| formula | space group | case | method | thermopower S with 1e+18 carriers/cm³ at 600 K [uV/K] | thermopower S with 1e+19 carriers/cm³ at 600 K [uV/K] | thermopower S with 1e+20 carriers/cm³ at 600 K [uV/K] | thermopower S with 1e+21 carriers/cm³ at 600 K [uV/K] |
|---|---|---|---|---|---|---|---|
| Li14P2O3N6 | P-3 | holes | r2SCAN+SOC | 836 | 637 | 439 | 238 |
| IO2F | P212121 | electrons | HSE06+SOC | -608 | -410 | -214 | -67 |
| C12H2AgBr2N4 | P-1, #2 | conduction electrons | HSE06+SOC | -65 | -403 | -275 | -66 |
| Al5P3Se3 | Pmm2 | electrons | HSE06+SOC | -514 | -321 | -159 | -55 |